DFT results

At the MACE-MPA-0 (machine-learned potential) level, niobium monoxide (P-6m2) shows a conventional cell volume of 22.41 Å³ and a number of atoms in the cell of 2.